Simulation summary

| Formula | Symmetry | Method | Remark | Bulk-to-shear modulus ratio | Longitudinal speed of sound [km/s] | v_t [km/s] | Average acoustic velocity [km/s] | Debye temperature [K] | Minimal lattice thermal conductivity (k_min) [W/m-K] |
|---|---|---|---|---|---|---|---|---|---|
| TlNb2PS10 | Pc, #7 | r2SCAN+rVV10 | - | 1.73 | 3.42 | 1.95 | 2.17 | 228 | 0.51 |
| MgHf2Ga2 | P4/mbm, #127 | DFT (r2SCAN) | metallic, and in good metals electrons carry most of the heat | 1.56 | 4.73 | 2.78 | 3.09 | 346 | 0.81 |
| RePO5 | C2/c, #15 | DFT (r2SCAN) | - | 1.57 | 5.38 | 3.16 | 3.50 | 426 | 1.1 |
| Sc5AuZn4 | P4/mmm, #123 | DFT (r2SCAN) | metallic, and in good metals electrons carry most of the heat | 1.73 | 5.05 | 2.89 | 3.21 | 360 | 0.86 |
| C13H8ClCuN5O | P2_1/m, #11 | r2SCAN+rVV10 | - | 2.42 | 3.74 | 1.93 | 2.16 | 298 | 0.91 |
| Bi2FePd3O8 | P-1, #2 | r2SCAN+U | metallic, and in good metals electrons carry most of the heat | 1.79 | 4.65 | 2.63 | 2.93 | 374 | 1.0 |
| ScCu4Al | F-43m, #216 | DFT (r2SCAN) | metallic, and in good metals electrons carry most of the heat | 2.02 | 5.82 | 3.18 | 3.54 | 442 | 1.2 |
| UMn5P3 | Pnma, #62 | DFT (r2SCAN) | metallic, and in good metals electrons carry most of the heat | 1.24 | 5.13 | 3.20 | 3.53 | 435 | 1.1 |